| crystal | symmetry | case | functional | remark | formation energy [eV per atom] |
|---|---|---|---|---|---|
| BiMnSbO6 | #163 | - | r2SCAN+U | - | -1.7 |
| CdSiPAs | #24 | - | LDA | doubtful: it includes the strain energy of another functional's geometry | -0.1 |
| Ba2CdCu | #160 | - | PBEsol | - | -0.1 |
| Hf6P2N | C2/m | - | r2SCAN | - | -1.2 |
| Mo0.75Ge0.25O2 | #136 | randomly substituted solid solution | r2SCAN+U | - | -2.0 |
| KPbPtBr6 | #1 | - | r2SCAN+rVV10 | - | -0.9 |
| Ti3Mo4C7 | #160 | - | r2SCAN | - | -0.6 |
| CaMgAg4Au | #119 | - | r2SCAN | - | -0.3 |
| RhRuF6 | P312 | - | r2SCAN | - | -1.8 |
| Sn4Te3Se | Pm-3m | - | HSE06 | - | -0.3 |
| V5Cr4Ni | #123 | - | HSE06 | doubtful: it includes the strain energy of another functional's geometry | 0.3 |
| HfZr2C3 | #164 | - | r2SCAN | - | -1.0 |